DFT results

Formula  Symmetry  Functional  Elastic Debye temperature θD [K]
TiCuB  Cmcm  PET-OMat-S (machine-learned potential)  681.4